Simulation summary

AMSET without the carriers' screening of phonons (r2SCAN's bands fitted to HSE06's, with spin-orbit coupling) predicts that Cu2O2Sr (space group #141) has a mobility of holes at 300 K by AMSET of 3 cm²/(V s), a peak power factor with holes at 300 K by AMSET of 1.9 μW/(cm K²), a Seebeck coefficient with 10¹⁹ holes per cm³ at 300 K by AMSET of 425 μV/K, a peak figure of merit with holes at 300 K for an assumed lattice of 0.05, a mobility of holes at 300 K by AMSET along the second-best axis of 4 cm²/(V s) and a rate at which polar phonons scatter holes in the pure crystal at 300 K of 250.3 per ps. In experiments on it, the hole mobility is 0.46 cm²/(V s) (p-type, activated transport).